Computed values

With r²SCAN+rVV10, we obtain for AgIrBr6 (C2/m) an Ag 4d electron count per atom (filled states) of 9.6, an occupied Ag 4d band center relative to the Fermi level of -3.85 eV, an Ir 5d electron count per atom (filled states) of 7.5, an occupied Ir 5d band center relative to the Fermi level of -2.59 eV, a Br 4p electron count per atom (filled states) of 5.2 and an occupied Br 4p band center relative to the Fermi level of -2.58 eV. Calculations on BaSrCdSb2 (Cmc21, orthorhombic) with r²SCAN+rVV10 yield an average net Bader charge per Ba atom of 1.33 e, an average net Bader charge per Sr atom of 1.38 e, an average net Bader charge per Cd atom of 0.12 e and an average net Bader charge per Sb atom of -1.41 e. With r²SCAN+D4, we obtain for zinc-blende GaSb (F-43m) (+1.5% biaxial strain in the (110) plane) a theoretical minimum direct band gap of 0.229 eV. As measured, unstrained GaSb (F-43m) has a band gap of 0.68 eV (300 K). Calculations on the C_O–Cl_O complex in baddeleyite (ZrO2) with DFT-HSE06 (remark: the host may rearrange around C_O–Cl_O(+7); C_O–Cl_O(+7) may not be converged; a level of C_O–Cl_O may be missing) yield a metastable transition level ε(7+/6+) measured from the VBM of 2.85 eV and a metastable transition level ε(7+/6+) measured down from the CBM of 2.36 eV. With DFT-HSE06, we obtain for MgCd3Se4 (P-43m, cubic) a theoretical direct gap E_g^dir of 2.04 eV, a theoretical SOC-corrected band gap of 1.90 eV and a theoretical min. direct gap (incl. SOC) of 1.90 eV. Calculations on recoil-free γ-ray resonance absorption by europium-151 in EuAuGe (Imm2, orthorhombic) with DFT-r2SCAN yield a mean isomer shift δ with respect to EuF3 of -9.0 mm/s. With DFT-r2SCAN, we obtain for Ba3Ca2Au3 (Cmcm, orthorhombic) an enthalpy of formation of -0.63 eV atom⁻¹. Calculations on the (110) surface plane of Zr3Ga7 (C2/m, monoclinic) (7.7 Å thick layer) with DFT-r2SCAN yield a vacuum work function of 4.04 eV. With DFT-r2SCAN, we obtain for LaNiSn2Ge (I4mm, tetragonal) a resistivity ρ at 300 K of 20.3 uOhm cm. Calculations on RbTaBr6 (R-3m, rhombohedral) (lattice parameters set to RbTaCl6 values) with DFT-HSE06 yield a theoretical band gap of 2.49 eV. Calculations on the Ta_Hf–Y_Hf complex in ferroelectric orthorhombic HfO2 with DFT-HSE06 (remark: some electrons of Ta_Hf–Y_Hf(-6) may be the host's own; Ta_Hf–Y_Hf(-6) may not be converged; some electrons of Ta_Hf(-5) may be the host's own; Ta_Hf(-5) may not be converged) yield a pairing energy for n-type limit, E_F = E_c (isolated defects minus complex) of -0.40 eV. Calculations on LiB6O9F (Pna21, orthorhombic) with DFT-r2SCAN yield an inverse volume compressibility of 30.9 GPa. With DFT-r2SCAN, we obtain for SrMgInAl2 (Imm2) (remark: metallic, and in good metals electrons carry most of the heat) an electronic thermal conductivity from the Wiedemann–Franz law at room temperature of 48 W/m·K, a bulk-to-shear modulus ratio of 1.30, a speed of longitudinal sound waves of 5.13 km s⁻¹, a S-wave velocity V_S of 3.16 km s⁻¹, an average elastic wave velocity v_m of 3.48 km s⁻¹, a Debye temperature θ_D of 355 K and a κ_L,min of 0.75 W/m·K. Calculations on K5CuP2 (R-3m) with PET-OMat-S (machine-learned potential) yield a softest optical mode frequency at q = 0 (negative if unstable) of 56.64 1/cm. With r²SCAN+U, we obtain for PbLaFe2O6 (Imm2, orthorhombic) a Fe magnetic moment of 3.77 μB. With r²SCAN shifted to the HSE06 gap, we obtain for LiBaLaS3 (Pnma, orthorhombic) a refractive index n along [100] at λ = 589 nm of 2.43, a RI at 589 nm (along b) of 2.41 and a refractive index for 589 nm light polarised parallel to the c-axis of 2.44. Calculations on ZrNi2Hg3 (P6/mmm) with DFT-r2SCAN yield a DOS near E_F (about ±0.2 eV) of 0.677 states/eV per atom. Calculations on CrB4O6N (P63/m) with r²SCAN+U yield a mean atomic volume of 8.7 Å³/atom. Calculations on Sc3P2 (Pnma) with DFT-r2SCAN yield an optical dielectric constant (real part, 633 nm) of 3.0 and an imaginary part of the relative permittivity at 633 nm of 6.9. Calculations on Ba2Cu2CoAmO7 (Pmm2, orthorhombic) with r²SCAN+U yield an Am 6d electron count per atom (filled states) of 1.3, an occupied Am 6d band center relative to the Fermi level of -4.51 eV, an Am 5f electron count per atom (filled states) of 6.1, an occupied Am 5f band center relative to the Fermi level of -1.12 eV, an O 2p electron count per atom (filled states) of 5.1 and an occupied O 2p band center relative to the Fermi level of -3.29 eV. Calculations on Zr3Fe8Sn (R3m) with DFT-r2SCAN yield a magnetic moment per atom of 1.33 μ_B/atom. Calculations on Ce(001) on KMgF3(110) (cubic perovskite structure) with r²SCAN+rVV10 (remark: this method failed a lab check: a work of adhesion's change between two substrates) yield an interface separation energy of 0.87 J/m2, a work of adhesion (limited to the metal's work of cohesion) of 0.87 J/m2 and an angle of contact of 114 °. With DFT-r2SCAN, we obtain for LaY5Al3 (P-62m, hexagonal) a D(E_F) of 0.81 per eV per atom. Calculations on hexagonal Cu3P with r²SCAN with spin–orbit coupling (remark: The undoped crystal's own electrons and holes change the coefficient by 10 μV/K or more up to 10²¹ per cm³ at 300 K, up to 10²¹ at 600 K and up to 10²¹ at 900 K, and the second set's often at heavier doping and lower temperature too. Those values hang on the overlap, and on giving electrons and holes the same relaxation time. r2SCAN can close a real gap) yield a 300 K intrinsic carrier concentration of 3.2e+20 cm^-3, a 600 K intrinsic carrier concentration of 3.9e+20 cm^-3 and a 900 K intrinsic carrier concentration of 5.2e+20 cm^-3. With DFT-r2SCAN, we obtain for Tm5NiPb3 (P63/mcm) a stiffness coefficient c11 of 133 GPa, a stiffness coefficient c12 of 50.4 GPa, a stiffness coefficient c13 of 38.9 GPa, a stiffness coefficient c33 of 92.3 GPa and a stiffness coefficient c44 of 37.2 GPa. Calculations on Ca4PtAg (C2/c, monoclinic) (+0.8% biaxial strain parallel to (001)) with vdW-DF yield a DOS near E_F (about ±0.4 eV) of 0.638 states/eV per atom. Calculations on KNa4CuO2Te (P4/mmm, tetragonal) with r²SCAN shifted to the HSE06 gap yield a static index of refraction (electronic only) of 1.90, a high-frequency dielectric constant of 3.60, a refractive index at 589 nm of 2.01, an optical birefringence (λ → ∞) of 0.068, a birefringence at 589 nm of 0.079 and a direct optical absorption onset E_onset at 1 μm⁻¹ of 2.64 eV. Calculations on SrY2Si3O10 (P-1, triclinic) with r²SCAN shifted to the HSE06 gap yield a direct optical absorption onset E_onset at 1 μm⁻¹ of 7.35 eV, a theoretical onset energy in excess of the band gap E_g of 0.53 eV, a direct optical absorption onset E_onset at 10 μm⁻¹ of 7.85 eV, an absorption coefficient at 589 nm from direct transitions of 0.00 per μm and a limiting efficiency of a 0.5-micrometre-thick solar cell based on the direct absorption spectrum of 0.0 %. With LAK, we obtain for ZrTi7C2N2 (Imm2, orthorhombic) a DOS near E_F (about ±0.4 eV) of 0.513 states/eV per atom. With DFT-r2SCAN, we obtain for BaIr2Ga3 (Cmcm, orthorhombic) a nearest-neighbour Ir–Ga distance of 2.50 angstrom and a nearest-neighbour Ba–Ga distance of 3.30 angstrom. With r²SCAN+rVV10 with HSE06 band edges, we obtain for the point defect Mg_i in Mg2TeSe (I-42d, tetragonal) (at the allowed chemical potentials that minimize its formation energy) a midgap formation energy of 0.58 eV. Calculations on YMg6Ni6 (Immm, orthorhombic) with DFT-r2SCAN yield an average net Bader charge per Y atom of 1.44 e, an average net Bader charge per Mg atom of 1.43 e and an average net Bader charge per Ni atom of -1.67 e.